r²SCAN run on Hf4AlN2 (Cmcm) finished: energy above hull = 71 meV/atom, cohesive energy = 6.74 eV/atom, states at Fermi level = 0.35 per eV per atom, unenhanced Sommerfeld coefficient = 5.81 mJ/(mol K²), density = 12.07 g/cm³, formation energy with spin-orbit coupling = -1.229 eV/atom